Calculated properties

r2SCAN gives Y3C in Immm (remark: without LO-TO splitting) a highest zone-center phonon of 386 cm-1.
r2SCAN+rVV10 predicts that GeSi2As3 in C2/m, no. 12 has an elastic constant (C44) of 26.6 GPa, an elastic constant (C55) of 20.4 GPa, an elastic constant (C66) of 28.1 GPa, an elastic constant (C15) of 13.4 GPa, an elastic constant (C25) of 7.8 GPa and an elastic constant (C35) of 22.2 GPa.
r2SCAN predicts that Ag2GeS3 in Cmc21 has a highest phonon frequency of 441 cm-1, a highest longitudinal phonon frequency at gamma of 438 cm-1, a mean phonon frequency of 178 cm-1, a Debye temperature of the mean phonon frequency of 341 K, a widest phonon gap of 25 cm-1 and a zero point energy of 33.0 meV/atom.
SCAN+rVV10 predicts that CrB-type manganese monoboride has a density of states within about 0.2 eV of the Fermi level of 0.304 states/eV per atom, a mean Fermi velocity of 3.322 10⁵ m/s, a spin polarisation near the Fermi level of 2.74 % and a largest spin moment on one atom of 2.245 μB.